With r2SCAN, we obtain for tetragonal V2MoCo intermetallic (space group #123) a states at the Fermi level per eV per atom of its element (V 3d) of 0.86, a states at the Fermi level per eV per atom of its element (Mo 4d) of 0.24 and a states at the Fermi level per eV per atom of its element (Co 3d) of 0.31.